Calculated properties

Cs3Ag3Sb2 (R-3m)
functional: r²SCAN+rVV10
unit cell volume (hexagonal axes, Z = 3): 869.0 Å³

Bi₂STeSe (P2/m, #10)
functional: LDA
volume of the conventional unit cell (10 atoms): 283.5 Å³